Simulation summary

Crystal, Space group, Theory, Formation energy relative to the convex hull [meV per atom], Atomisation energy per atom [eV/atom], Mass density [g/cm3], Spin-orbit-corrected formation energy per atom [eV/atom]
cubic CsNa3Pb4Cl12, Im-3, r²SCAN+rVV10, 69, 3.31, 3.99, -1.635